DFT results

formula & symmetry & functional & result \\
\hline
K2IBr & Fm-3m & r2SCAN+rVV10 & net magnetic moment 0.00 μB/atom \\
CsAgZnTe2 & Cmme & r2SCAN+rVV10 & energy above competing phases -5 meV/atom \\
B2 RhAl & Pm$\bar{3}$m & PET-OMAD-S (machine-learned potential) & volume 13.1 Å³/atom \\
L11 NiCu & - & PBE & density of states within about 0.2 eV of the Fermi level 0.908 states/eV per atom; mean Fermi velocity 3.339 10⁵ m/s \\